First-principles data

Formula	Symmetry	Theory	Result
Cs2Na2HfTe4	C222	hybrid DFT (HSE06)	cell volume V (Z = 2) 814.5 Å³
CoNi2Cu	P4/mmm	PET-OMat-S (machine-learned potential)	cell volume (4 atoms) 44.05 Å³; volume per atom 11.01 Å³
hexagonal PdSr3	P6_322	DFT (r2SCAN)	cell volume 346.5 Å³; number of formula units Z 2
rock-salt scandium monosulfide	-	DFT (r2SCAN)	unit-cell volume 142.0 Å³; number of formula units Z 4